First-principles data

We ran r2SCAN on Mg7Au2In (I4/mmm, no. 139) and found that its DOS(EF) is 0.33 per eV per atom.
We ran r2SCAN on Sc2MgAl (P4/mmm, no. 123) and found that its DOS(EF) is 0.68 per eV per atom.
When Cu3Au13 (Amm2, no. 38) is calculated with r2SCAN, the DOS(EF) is 0.27 per eV per atom.
When PaCoGeH (P-6m2, no. 187) is calculated with r2SCAN, the DOS(EF) is 0.34 per eV per atom.